Crystal, Symmetry, Method, Result
Nb5Co5RuPt, Imm2, r²SCAN, unit cell volume (24 atoms) 348.0 Å³
rock-salt GeSe, Fm-3m, PBE+SOC, unit cell volume 181.7 Å³; number of atoms in the cell 8
Th₃HgCa₂N₄, R-3m, r²SCAN, "unit cell volume (hexagonal axes, 30 atoms) 578.7 Å³; volume per atom 19.29 Å³"
Zr₃SiO₈, Pmmm, SevenNet-0 (machine-learned potential), cell volume (Z = 1) 126.1 Å³
Pb4SnTe5, I4/mmm, GGA-PBE, cell volume V 696.8 Å³; number of formula units Z 2
Cd₃SeTe₂, C2/m, PET-MAD-S 1.6 (machine-learned potential), cell volume V (24 atoms) 634.3 Å³
Al₂Ga₂NAs₃, P-4m2, r2SCAN50, cell volume V 150.7 Å³; number of atoms in the cell 8; volume per atom 18.83 Å³
MoNi2, Cmcm, SevenNet-0 (machine-learned potential), cell volume 148.9 Å³; number of atoms in the cell 12
Sn₃Fe₄, I4/mmm, PET-OMat-S (machine-learned potential), volume of the conventional unit cell (Z = 2) 237.2 Å³
YRu3Si2, P6/mmm, GGA-PBEsol, volume of the unit cell 94.52 Å³; number of formula units Z 1; volume per atom 15.75 Å³
TlInS2, R-3m, r²SCAN, "cell volume (hexagonal axes, Z = 3) 291.1 Å³"
Pt₂IrRh, P4/nmm, r²SCAN, conventional cell volume (8 atoms) 117.0 Å³
MnP-type MoAs, -, GGA-PBE, unit cell volume 131.4 Å³; number of atoms in the cell 8
Cu₇Cr, Fm-3m, GGA-PBEsol, volume of the conventional unit cell (Z = 4) 375.3 Å³
ThAsS, P4/nmm, r²SCAN, unit cell volume 135.7 Å³; number of formula units Z 2
Zr₃N₂O₃, Cmcm, optB88-vdW, cell volume V (32 atoms) 465.9 Å³; volume per atom 14.56 Å³